DFT results

Q: What does r²SCAN and r²SCAN+rVV10 give for monoclinic BaAg2SiSe3S (Cm)?
A: The largest electronic linear electro-optic coefficient r^el is 1.36 pm/V.